{"formula": "rhombohedral La8SnSb3Te4", "sg": "R-3m", "xc": "r2SCAN+rVV10", "La–Sn nearest-neighbor distance [Å]": 3.20, "La–Sb nearest-neighbor distance [Å]": 3.22, "La–Te nearest-neighbor distance [Å]": 3.29}